DFT results

PBE gives Pb3Ge7 in Cm a cell volume V of 580.4 Å³, a number of atoms in the cell of 20 and a volume per atom of 29.02 Å³. r2SCAN predicts that Zr5ZnPb3 in P63/mcm has a cell volume V (Z = 2) of 397.0 Å³. GFN1-xTB (tight binding) gives ZrSi5C6 in P3m1 a cell volume V of 146.3 Å³ and a number of formula units Z of 1. r2SCAN predicts that Sr3GeO5 in I4cm has a cell volume V of 533.2 Å³ and a number of atoms in the cell of 36.